Cs2H2FBr3 [Fmm2] by G0W0+BSE → binding energy of the lowest direct exciton 0.855 eV, energy of the lowest bright exciton 5.904 eV, refractive index at 589 nm with excitons 1.640
C4H11NO2Te [Pmn2_1] by HSE06+BSE → binding energy of the lowest direct exciton 1.334 eV, energy of the lowest bright exciton 3.127 eV, refractive index at 589 nm with excitons 1.861
Li2TiF6 [Fm-3m] by HSE06+BSE → binding energy of the lowest direct exciton 3.610 eV, energy of the lowest bright exciton 3.910 eV, onset of strong absorption (10 per μm) 4.657 eV, reflectance at 589 nm 5.084 %, refractive index at 589 nm 1.582
AgNbO3 [C2/m] by HSE06+BSE → binding energy of the lowest direct exciton 0.564 eV, reflectance at 589 nm 16.19 %, refractive index at 589 nm 2.347
Sr2P2O7 [C2/m] by HSE06+BSE → binding energy of the lowest direct exciton 0.962 eV, energy of the lowest bright exciton 6.035 eV, refractive index at 589 nm with excitons 1.701
Na2LiO3 [Cm] by G0W0+BSE → binding energy of the lowest direct exciton 2.645 eV, energy of the lowest bright exciton 4.640 eV, refractive index at 589 nm with excitons 1.522
Ba2PbF6 [Immm], +1.6% biaxial strain in the (010) plane by HSE06+BSE → binding energy of the lowest direct exciton 1.440 eV, energy of the lowest bright exciton 5.158 eV, refractive index at 589 nm with excitons 1.716
Tl2ZnF4 [I4/mmm], +2% biaxial strain in the (001) plane by HSE06+BSE → binding energy of the lowest direct exciton 0.626 eV, onset of strong absorption (10 per μm) 4.360 eV, reflectance at 589 nm 11.56 %, refractive index at 589 nm 2.030
AlB5N6 [P3m1], at 5 GPa by HSE06+BSE → binding energy of the lowest direct exciton 0.803 eV, energy of the lowest bright exciton 5.473 eV, refractive index at 589 nm with excitons 2.203
La2MoO6 [I-42m] by G0W0+BSE (remark: doubtful) → binding energy of the lowest direct exciton 1.323 eV, refractive index at 589 nm with excitons 2.023
SiCl3 [R-3] by HSE06+BSE → binding energy of the lowest direct exciton 2.072 eV, energy of the lowest bright exciton 4.446 eV, refractive index at 589 nm with excitons 1.754